{"compound": "Rh2Si", "space_group": "No. 62", "method": "DFT-HSE06", "E_f [eV per atom]": -0.93}
{"compound": "K2Mn(SO4)2·2H2O", "space_group": "No. 2", "method": "PBE+U", "E_f [eV per atom]": -1.80, "measured": "K2Mn(SO4)2(H2O)2 (phase not stated): formation enthalpy -743.7 kcal/mol (298 K)"}
{"compound": "TlCd2InBr6", "space_group": "C2/c", "method": "r2SCAN+rVV10", "E_f [eV per atom]": -0.90}
{"compound": "PdNiRb2Cl6", "space_group": "No. 225", "method": "r2SCAN+U", "E_f [eV per atom]": -1.39}
{"compound": "HfIn2CdO6", "space_group": "No. 146", "method": "MACE-MPA-0 (machine-learned potential)", "E_f [eV per atom]": -2.17}
{"compound": "AlPt2Sr2", "space_group": "No. 15", "method": "DFT-r2SCAN", "E_f [eV per atom]": -0.97}
{"compound": "UBa2Tl3S6", "space_group": "No. 12", "method": "r2SCAN+rVV10", "E_f [eV per atom]": -1.49}
{"compound": "AlPd2Ba", "space_group": "No. 59", "method": "DFT-r2SCAN", "E_f [eV per atom]": -0.77}
{"compound": "FeLiN", "space_group": "No. 62", "method": "DFT-r2SCAN", "E_f [eV per atom]": -0.40}
{"compound": "PtPdLa2", "space_group": "No. 38", "method": "DFT-HSE06", "remark": "doubtful: it includes the strain energy of another functional's geometry", "E_f [eV per atom]": -1.13}
{"compound": "PbSn2GeTe4", "space_group": "Cm", "method": "r2SCAN+rVV10", "E_f [eV per atom]": -0.26}
{"compound": "FeScSi2", "space_group": "No. 55", "method": "DFT-r2SCAN", "E_f [eV per atom]": -0.56}